Computed values

According to r2SCAN, Sc5O5N (C2/m) has a colour CIELAB (L*) of 68, a colour CIELAB (a*) of 10, a colour CIELAB (b*) of 73 and a colour CIELAB (C*) of 74.
At the r2SCAN level, TiW3 (P4/mmm) shows a colour CIELAB (L*) of 80, a colour CIELAB (a*) of 1, a colour CIELAB (b*) of 4 and a colour CIELAB (C*) of 4.
At the r2SCAN level, Ca3Cu4Ge4 (Immm) shows a colour CIELAB (L*) of 66, a colour CIELAB (a*) of 3, a colour CIELAB (b*) of -7 and a colour CIELAB (C*) of 8.
At the r2SCAN level, Ti2MnIr (P4/mmm) shows a colour CIELAB (L*) of 81, a colour CIELAB (a*) of -1, a colour CIELAB (b*) of 1 and a colour CIELAB (C*) of 1.
At the r2SCAN level, Au2SnBi (Pm) shows a colour CIELAB (L*) of 89, a colour CIELAB (a*) of 2, a colour CIELAB (b*) of 2 and a colour CIELAB (C*) of 3.
According to r2SCAN, Fe12As5 (R32) has a colour CIELAB (L*) of 78, a colour CIELAB (a*) of 2, a colour CIELAB (b*) of 3 and a colour CIELAB (C*) of 4.
According to r2SCAN, Mg2IrGe2 (C2/m) has a colour CIELAB (L*) of 75, a colour CIELAB (a*) of 4, a colour CIELAB (b*) of 3 and a colour CIELAB (C*) of 5.
At the r2SCAN level, Sc3TaNb2C6 (C2/m) shows a colour CIELAB (L*) of 73, a colour CIELAB (a*) of -1, a colour CIELAB (b*) of 6 and a colour CIELAB (C*) of 6.
According to r2SCAN, CaPtCuSi2 (I-4m2) has a colour CIELAB (L*) of 74, a colour CIELAB (a*) of 7, a colour CIELAB (b*) of 12 and a colour CIELAB (C*) of 14.
According to r2SCAN, Sr2Pt4ZnSn3 (P-4m2) has a colour CIELAB (L*) of 80, a colour CIELAB (a*) of -3, a colour CIELAB (b*) of 8 and a colour CIELAB (C*) of 8.
According to r2SCAN, Sc2MgPt (P4/mmm) has a colour CIELAB (L*) of 77, a colour CIELAB (a*) of 1, a colour CIELAB (b*) of 9 and a colour CIELAB (C*) of 9.
At the r2SCAN level, ScCuZn2 (Cmcm) shows a colour CIELAB (L*) of 82, a colour CIELAB (a*) of -1, a colour CIELAB (b*) of 0.00 and a colour CIELAB (C*) of 1.
At the r2SCAN level, Sc2PdZn16 (R3m) shows a colour CIELAB (L*) of 78, a colour CIELAB (a*) of 2, a colour CIELAB (b*) of -2 and a colour CIELAB (C*) of 3.
At the r2SCAN level, Mg5In2Sn2 (C2/m) shows a colour CIELAB (L*) of 88, a colour CIELAB (a*) of 0.00, a colour CIELAB (b*) of -2 and a colour CIELAB (C*) of 2.
At the r2SCAN level, La2PtZn3Ge4 (P-4m2) shows a colour CIELAB (L*) of 81, a colour CIELAB (a*) of 0.00, a colour CIELAB (b*) of 2 and a colour CIELAB (C*) of 2.
According to r2SCAN, Li2CdSb (Fm-3m) has a colour CIELAB (L*) of 79, a colour CIELAB (a*) of -8, a colour CIELAB (b*) of -6 and a colour CIELAB (C*) of 10.
According to r2SCAN, YPtGa4 (Cmcm) has a colour CIELAB (L*) of 83, a colour CIELAB (a*) of -1, a colour CIELAB (b*) of 2 and a colour CIELAB (C*) of 2.
At the r²SCAN+rVV10 level, CaInBi (Pnma) shows a colour CIELAB (L*) of 78, a colour CIELAB (a*) of 1, a colour CIELAB (b*) of 0.00 and a colour CIELAB (C*) of 1.
At the r2SCAN level, Ba2Zn5Si (Cmcm) shows a colour CIELAB (L*) of 81, a colour CIELAB (a*) of 4, a colour CIELAB (b*) of 10 and a colour CIELAB (C*) of 10.
At the r2SCAN level, SrPdGe2 (Cmcm) shows a colour CIELAB (L*) of 72, a colour CIELAB (a*) of 2, a colour CIELAB (b*) of 6 and a colour CIELAB (C*) of 6.
According to r2SCAN, NbMo14Al (Cmmm) has a colour CIELAB (L*) of 81, a colour CIELAB (a*) of 2, a colour CIELAB (b*) of 2 and a colour CIELAB (C*) of 3.
At the r2SCAN level, Hf4ZnC2 (Cmcm) shows a colour CIELAB (L*) of 69, a colour CIELAB (a*) of 4, a colour CIELAB (b*) of 0.00 and a colour CIELAB (C*) of 4.
According to r2SCAN, Ho2MgGe2 (P4/mbm) has a colour CIELAB (L*) of 75, a colour CIELAB (a*) of -2, a colour CIELAB (b*) of 1 and a colour CIELAB (C*) of 2.
At the r2SCAN level, Sc6AlP2Se3 (C2/m) shows a colour CIELAB (L*) of 65, a colour CIELAB (a*) of 4, a colour CIELAB (b*) of 5 and a colour CIELAB (C*) of 6.